Calculated properties

ZrMo₂/4H-SiC(0001) contact; r2SCAN with HSE06 band edges (remark: this method failed its lab check); Schottky barrier to the conduction band 0.99 eV; Schottky barrier to the valence band 2.15 eV
BaIrGa3 in Pm-3m; r²SCAN; modulus of rigidity (G) 44.5 GPa; tensile modulus 114 GPa; Poisson ratio 0.28; volumetric mass density 7.85 g/cc; hydrostatic bulk modulus 85.3 GPa; universal elastic anisotropy index 2.0
Na₂Li₂MnO₄ in C2/m; r2SCAN+U shifted to the HSE06 gap; long-wavelength index of refraction 1.95; ε∞ 3.80; optical constant n at 589 nm 2.04; optical anisotropy Δn in the long-wavelength limit 0.166; birefringence at a wavelength of 589 nm 0.190; Abbe number Vd 13
HfNb₃O₆ in R3̄; r²SCAN; rms thermal displacement of Hf atoms parallel to c at 298 K 0.056 Å; 298 K rms displacement ⟨u_⊥c²⟩^(1/2) of hafnium atoms 0.056 Å; rms thermal displacement of Nb atoms parallel to c at 298 K 0.052 Å; 298 K rms displacement ⟨u_⊥c²⟩^(1/2) of niobium atoms 0.055 Å; rms thermal displacement of O atoms parallel to c at 298 K 0.074 Å; 298 K rms displacement ⟨u_⊥c²⟩^(1/2) of oxygen atoms 0.074 Å
Sr2Mg(BO3)2 in C2/m, electrons; HSE06 + spin-orbit coupling; maximum PF/τ at 300 K 3.2 ×10¹⁰ W/(m K² s); maximum PF/τ at 600 K 11 ×10¹⁰ W/(m K² s); maximum PF/τ at 900 K 24 ×10¹⁰ W/(m K² s)
Fe2NbS3 in P21/m; r2SCAN+rVV10; local magnetic moment on Nb -0.48 Bohr magnetons
Pd₆Pt₃Al in P2₁/m; r²SCAN; Pd–Al nearest-neighbor distance 2.56 Å; dNN(Pd–Pd) 2.69 Å; Pd–Pt nearest-neighbor distance 2.72 Å
LiInNpCl₆ in P3̄1c; r2SCAN+rVV10; energy above the convex hull 121 meV per atom; crystal binding energy relative to isolated atoms 3.81 eV per atom; volumetric mass density 3.64 g/cc; SOC-corrected formation energy -1.911 eV per atom
AgInSn2 in P4/mmm; RPA@r2SCAN; E_form 0.08 eV per atom
Al₀.₇₅Ga₀.₂₅Sb/Al₀.₃₇₅Ga₀.₆₂₅Sb heterojunction, pseudomorphic on GaAs₀.₁₂₅Sb₀.₈₇₅(001); HSE06 + spin-orbit coupling; conduction band discontinuity ΔEc (positive if higher in Al₀.₃₇₅Ga₀.₆₂₅Sb) -0.035 eV; valence band discontinuity ΔEv (positive if higher in Al₀.₇₅Ga₀.₂₅Sb) -0.173 eV; calculated Eg(Al₀.₇₅Ga₀.₂₅Sb) 1.258 eV; calculated Eg(Al₀.₃₇₅Ga₀.₆₂₅Sb) 1.050 eV
Cs2Sr2BiSb in P4mm; r2SCAN+rVV10 (remark: without LO-TO splitting); highest Γ-point phonon frequency 137 1/cm
TiRhPdIn in F4̄3m; r²SCAN; calculated band-gap energy 0.00 eV